Computed values

## La3SnO6 in R-3, Mössbauer hyperfine parameters of 119Sn
DFT-r2SCAN results
mean isomer shift against CaSnO3 or SnO2: 2.22 mm/s

## Mg4Ni2Sn5 in P2/m, Mössbauer hyperfine parameters of 119Sn
DFT-r2SCAN results
mean isomer shift against CaSnO3 or SnO2: 2.35 mm/s

## TiCo2Sn2 in Pmmn, Mössbauer hyperfine parameters of 119Sn
DFT-r2SCAN results
mean isomer shift against CaSnO3 or SnO2: 1.54 mm/s